Calculated properties

Task: estimate the r2SCAN+rVV10 result for MgMnBr5 in P1.
Answer: energy of formation -1.21 eV per atom

Task: estimate the r2SCAN+D4 result for tetragonal LuOBr in P4/nmm.
Answer: energy of formation -3.17 eV per atom

Q: What does LDA give for rhombohedral Y2ScGaN4 in R-3m?
A: The energy of formation is -1.64 eV per atom.

Task: estimate the r²SCAN result for monoclinic Rb3Y2CrO6 in C2/m.
Answer: energy of formation -2.59 eV per atom

Task: estimate the r2SCAN+rVV10 result for tetragonal K2PtI4 in P4/mmm.
Answer: energy of formation -1.00 eV per atom

Q: What does r2SCAN+D4 give for Li4SbS2Br3 in P21/m?
A: The energy of formation is -1.33 eV per atom.

Task: estimate the r²SCAN result for tetragonal Cu2ZnSiTe4 in P-42c.
Answer: energy of formation -0.21 eV per atom

Task: estimate the PBE result for monoclinic PbGe3 in C2/m.
Answer: energy of formation 0.17 eV per atom

Task: estimate the r2SCAN+D4 result for r-BN.
Answer: energy of formation -1.40 eV per atom
In the lab, BN (R3m) shows a formation enthalpy of -247.6 kJ/mol (r-BN (rhombohedral), 298 K, derived from measured w-BN to r-BN transformation enthalpy, transformation enthalpy calorimetry).

Q: What does r²SCAN give for Li2Ga3SbO8 in R-3m?
A: The energy of formation is -2.03 eV per atom.

Task: estimate the r2SCAN+SOC result for rhombohedral TiWMoC2 in R3m (remark: doubtful: it includes the strain energy of another functional's geometry).
Answer: energy of formation -0.28 eV per atom

Task: estimate the r²SCAN result for rhombohedral K4Nb3SbO12 in R-3m (no spin).
Answer: energy of formation -2.52 eV per atom

Task: estimate the r2SCAN+rVV10 result for triclinic CsSi4(SeH)3Se7 in P1.
Answer: energy of formation -0.49 eV per atom

Q: What does r2SCAN+U give for Rb3VNF5 in I4/m?
A: The energy of formation is -2.64 eV per atom.

Task: estimate the r²SCAN result for hexagonal Ta2MoB6 in P6/mmm.
Answer: energy of formation -0.55 eV per atom

Task: estimate the r²SCAN result for monoclinic ZnIr2Se4 in C2/m.
Answer: energy of formation -0.37 eV per atom

Q: What does PBE give for orthorhombic HoNi5As3 in Cmcm?
A: The energy of formation is -0.51 eV per atom.

Task: estimate the SCAN result for rhombohedral AlInSc2O6 in R3 (remark: doubtful: it includes the strain energy of another functional's geometry).
Answer: energy of formation -3.22 eV per atom

Q: What does r2SCAN+rVV10 give for monoclinic MnCl3 in Cc?
A: The energy of formation is -1.38 eV per atom.

Q: What does r²SCAN give for monoclinic Fe2O3 in Cm?
A: The energy of formation is -1.61 eV per atom.
Measurements on Fe2O3 (trigonal, R-3c) find a formation enthalpy of -822.2 kJ/mol (293 K).

Q: What does r²SCAN give for orthorhombic NaNb3O8 in Pmmn?
A: The energy of formation is -2.82 eV per atom.

Q: What does PBEsol give for nitratine (NaNO3)?
A: The energy of formation is -1.06 eV per atom.
In the lab, it shows a formation enthalpy of -465 kJ/mol, or -0.964 eV/atom.

Q: What does r²SCAN give for orthorhombic Sr3Bi2Fe2O9 in Imm2?
A: The energy of formation is -2.11 eV per atom.

Q: What does r2SCAN+U give for FeNb2O6 in P42/mnm?
A: The energy of formation is -2.69 eV per atom.

Task: estimate the r2SCANh result for K3FeO4 in Pnma.
Answer: energy of formation -1.57 eV per atom

Task: estimate the r2SCAN+rVV10 result for tetragonal CdMnSe2 in P-4m2.
Answer: energy of formation -0.81 eV per atom

Task: estimate the r2SCAN+rVV10 result for orthorhombic HgZn(AsO4)(OH) in Pnma.
Answer: energy of formation -1.26 eV per atom

Q: What does r2SCAN+rVV10 give for rhombohedral B6P in R-3m?
A: The energy of formation is -0.33 eV per atom.
Measurements on B6P (R-3m) find a formation enthalpy of -129.7 kJ/mol (298 K, from white phosphorus; uncertainty up to 25 kcal/mol; assumed Debye temperature used, vapour equilibrium).

Q: What does r2SCAN+rVV10 give for orthorhombic Ba2TaIrSe6 in Pnnm?
A: The energy of formation is -1.37 eV per atom.

Q: What does r2SCAN+rVV10 give for fluorite-type ScH2?
A: The energy of formation is -0.78 eV per atom.
Experimentally, ScH2 (Fm-3m) has a formation enthalpy of -200 kJ/mol.

Task: estimate the r²SCAN result for hexagonal Ba3FeN3 in P63/m.
Answer: energy of formation -0.74 eV per atom

Task: estimate the revPBE result for tetragonal HfZrGe2O8 in I-4.
Answer: energy of formation -2.45 eV per atom